According to r²SCAN+rVV10, NH4AsO2 (P21/c) has a volume of the unit cell (Z = 4) of 295.0 Å³ and a volume per atom of 9.220 Å³. At the HSE06 level, BiLuBa2O6 (R-3) shows a volume of the unit cell (hexagonal axes, 30 atoms) of 462.3 Å³. At the r²SCAN level, zircon-type PaSiO4 shows a cell volume of 312.0 Å³ and a number of formula units Z of 4. According to r²SCAN, Pb2ZnBeSbPAs2 (P1) has a unit cell volume (8 atoms) of 205.6 Å³. According to r²SCAN, Cu3SCl (Pm-3m) has a conventional cell volume of 85.15 Å³, a number of formula units Z of 1 and a volume per atom of 17.03 Å³. At the PBE level, GaIn3P4 (P-43m) shows a cell volume V of 199.9 Å³ and a number of atoms in the cell of 8. At the LDA level, Zn2InZr (P4/mmm) shows a volume of the unit cell (4 atoms) of 68.67 Å³. At the rev-vdW-DF2 level, GaBN2 (Aem2) shows a unit-cell volume (Z = 4) of 174.3 Å³ and a volume per atom of 10.90 Å³. At the PBEsol level, Sc3Ag2In (P4/mmm) shows a volume of the unit cell (6 atoms) of 120.9 Å³. At the revPBE+D3 level, L12 PtFe3 shows a cell volume V of 50.20 Å³ and a number of atoms in the cell of 4. According to r²SCAN, CrScTe6 (R-3) has a cell volume (hexagonal axes) of 778.6 Å³ and a number of formula units Z of 3. At the PBEsol level, In2AlSb3 (Pmmn) shows a volume of the conventional unit cell (Z = 2) of 308.6 Å³ and a volume per atom of 25.72 Å³.